Simulation summary

| crystal | symmetry | method | zero-frequency birefringence at the independent-particle level | static refractive index in the independent-particle approximation |
|---|---|---|---|---|
| Ga2Te3 | Cc | r2SCAN with independent particles and HSE06's gap, at long wavelengths | 0.080 | 3.06 |
| K4CdP2 | R-3m, no. 166 | r2SCAN+rVV10 with independent particles and r2SCAN+rVV10's gap, at long wavelengths | 0.631 | 2.35 |
| Ca2ZnMoN4 | I-4 | r2SCAN with independent particles and HSE06's gap, at long wavelengths | 0.021 | 2.40 |
| orthorhombic perovskite CaHfS3 | - | r2SCAN with independent particles and HSE06's gap, at long wavelengths | 0.062 | 2.69 |
| CsBr2Cl | Pmc21, no. 26 | r2SCAN+rVV10 with independent particles and HSE06's gap, at long wavelengths | 0.708 | 2.04 |
| Na4BaAsP | R3m, no. 160 | r2SCAN+rVV10 with independent particles and HSE06's gap, at long wavelengths | 0.116 | 2.72 |
| P4S5 | P21/m | r2SCAN+rVV10 with independent particles and HSE06's gap, at long wavelengths | 0.216 | 2.49 |
| antifluorite K2O | - | r2SCAN with independent particles and HSE06's gap, at long wavelengths | 0.000 | 1.69 |